{"compound": "monoclinic Y6As2TeS3", "space_group": "C2/m", "method": "DFT (r2SCAN)", "⟨q_Bader⟩(Y) [e]": 1.74, "⟨q_Bader⟩(As) [e]": -1.97, "⟨q_Bader⟩(Te) [e]": -1.44, "⟨q_Bader⟩(S) [e]": -1.69}
{"compound": "orthorhombic FeCoAlSi", "space_group": "Pmmm", "method": "DFT (r2SCAN)", "spectral position of the reflectivity minimum [nm]": 460, "minimum reflectance of the dip [%]": 40}
{"compound": "SnSe2", "space_group": "R-3m", "system": "neutral Sn vacancy, Sn-rich", "method": "r2SCAN+rVV10", "remark": "ends as Se on Sn's site beside a vacancy of Se", "defect formation energy [eV]": 2.95}
{"compound": "orthorhombic Mo2RuB2", "space_group": "Pnnm", "system": "(031) surface plane", "method": "DFT (r2SCAN)", "specific surface energy [J m⁻²]": 2.84}
{"compound": "TiP-type HfAs", "space_group": "P63/mmc", "method": "DFT (r2SCAN)", "dimensionless electron–phonon coupling (EPC) strength λ": 0.26, "Σλ_ν/λ for the three lowest phonon branches (ν = 1–3) [%]": 21, "SC transition temperature (Tc) [K]": 0.00, "anisotropic superconducting transition temperature [K]": 0.00, "phonon-enhanced Sommerfeld coefficient [mJ/(K² mol of formula units)]": 1.8, "density of states at the Fermi level for both spins [per eV per atom]": 0.31}
{"compound": "YCo2RuC", "space_group": "P4/mmm", "method": "DFT (r2SCAN)", "bulk modulus K [GPa]": 172}
{"compound": "Hf6TaSn", "space_group": "Pm-3", "method": "DFT (r2SCAN)", "mean Bader atomic volume of hafnium [Å3]": 19.2, "mean Bader atomic volume of tantalum [Å3]": 27.9, "mean Bader atomic volume of tin [Å3]": 29.1}
{"compound": "monoclinic CsTlCrO4", "space_group": "P21/m", "method": "DFT (r2SCAN)", "VB1–VB2 splitting [eV]": 0.52}
{"compound": "trigonal MgMnAsO6", "space_group": "P-31c", "method": "r2SCAN+U", "bulk modulus K [GPa]": 149}
{"compound": "rhombohedral PbBi2Po4", "space_group": "R-3m", "method": "r2SCAN+rVV10", "atomic volume [Å^3/atom]": 36.5}
{"compound": "AuAl2TiS5", "space_group": "Pc", "method": "PET-MAD, harmonic, on a structure that the potential relaxed and DFT didn't", "frequency of the softest zone-centre optic mode with a machine-learning interatomic potential (negative when imaginary) [cm-1]": -26, "ω_max(Γ) (MLIP, no LO-TO splitting) [cm-1]": 564, "phonon ω_min over cell-doubling q (ML potential, < 0 if imaginary) [cm-1]": -26, "largest imaginary phonon frequency from a machine-learning potential (given as negative, 0 if none) [cm-1]": -26, "phonon ω_max (MLIP) [cm-1]": 564}
{"compound": "tetragonal PdPtAgAl", "space_group": "I4/mmm", "system": "on the lattice of PdPtAgGa", "method": "hybrid DFT (HSE06)", "remark": "without LO-TO splitting", "highest Γ-point phonon frequency [cm-1]": 337}